Ca3Pd2Ga4 (C2/m) | r2SCAN | unscreened Drude ħω_p: 3.36 eV | smallest principal value of unscreened ħω_p: 2.70 eV | first (lowest) plasmon energy: 12.54 eV | quasi-static Q_LSPR (−ε1/ε2) at 633 nm: 0.48 | αs (opaque sample): 37 % | light transmittance τv of a 10 nm layer: 30 %
La2Rh3PdGa4 (P-4m2) | r2SCAN | unscreened Drude ħω_p: 3.96 eV | smallest principal value of unscreened ħω_p: 2.88 eV | first (lowest) plasmon energy: 13.08 eV | αs (opaque sample): 38 % | light transmittance τv of a 10 nm layer: 25 % | hyperbolic bandwidth: 0.00 eV